Simulation summary

| crystal | symmetry | method | result |
|---|---|---|---|
| GaNbRh2 | P4/mmm, tetragonal | DFT (r2SCAN) | energy above the ground-state hull 38 meV per atom; energy of cohesion 5.69 eV/atom; total DOS at the Fermi energy 0.48 per eV per atom; γ_band 4.56 mJ/(mol K²); density 10.5 g cm⁻³ |
| Ti2MnTe6 | P-3m1, trigonal | r2SCAN+rVV10 | energy above the ground-state hull 10 meV per atom; energy of cohesion 3.83 eV/atom; total DOS at the Fermi energy 0.49 per eV per atom; γ_band 10.44 mJ/(mol K²); density 6.21 g cm⁻³; DFT+SOC formation energy -0.680 eV/atom |